Computed values

DFT-r2SCAN run on Ca₄CmO(BO₃)₃ (Cm) finished: average Bader charge of Ca = 1.62 e, average QTAIM charge on Cm = 2.14 e, average Bader charge of B = 2.40 e, average Bader charge of O = -1.58 e
DFT-r2SCAN run on TaNb14Ga (P4/mmm) finished: formation energy per atom = 0.0 eV per atom
DFT-r2SCAN run on Ce₃CuGeS₇ (P6₃) finished: density of states effective mass for electrons = 9.3 m_e, CB effective density of states at 300 K = 7.1e+20 cm⁻³, energy of the next same-spin conduction band above the lowest conduction band = 0.00 eV, opposite-spin CB edge relative to the overall CB minimum = 0.30 eV, m_h* (DOS) = 20 m_e, effective valence band density of states (300 K) = 2.2e+21 cm⁻³
DFT-r2SCAN run on ReCoB (Pnma) finished: N(E_F) including spin-orbit coupling = 0.62 per eV per atom
r2SCAN+rVV10 run on amorphous germanium-antimony-tellurium-selenium (32 at.% Ge, 26 at.% Sb, 28 at.% Te and 14 at.% Se) (remark: a learned potential made the glass; its conductivities tend to be high) finished: minimum thermal conductivity at 300 K (Cahill-Pohl model) = 0.30 W/mK, Cahill-Pohl minimum thermal conductivity at high temperature = 0.31 W/mK, longitudinal acoustic (LA) sound velocity v_LA = 2.57 km s⁻¹, shear-wave velocity V_S = 1.42 km s⁻¹
DFT-PBEsol run on Ga₂B₂P₃Sb (R3m) (remark: doubtful) finished: CBM effective mass = 0.36 m_e
DFT-HSE06 run on BaLa₂S₄ (Cmcm) finished: calculated VBM–CBM gap = 2.4 eV
r2SCAN+rVV10 run on K₃LaBi₂S₆ (C2/m) finished: average Bader charge of K = 0.81 e, average Bader charge of La = 1.92 e, average Bader charge of Bi = 1.38 e, average Bader charge of S = -1.18 e
DFT-r2SCAN run on Hf3Zr7 (Immm) finished: resistivity–mean free path product along the worst axis = 16.2 ×10⁻¹⁶ Ω m²
DFT-r2SCAN run on HoFe₂B₂ (I4/mmm) finished: interband ε_2 at 3 eV = 14, interband ε_2 at 5 eV = 8.1
r2SCAN+rVV10 run on SrPbCd₂O₂S₂ (P3m1) finished: frequency of the lowest Γ-point optical mode (negative values denote imaginary frequencies) = 35.69 cm⁻¹
DFT-r2SCAN run on AgHg2BS4 (Pmn21) finished: powder SHG coefficient = 28.8 pm/V, maximum SHG coefficient d for parallel pump and harmonic polarizations = 62.8 pm/V, Miller's rule coefficient Δ = 0.082 pm/V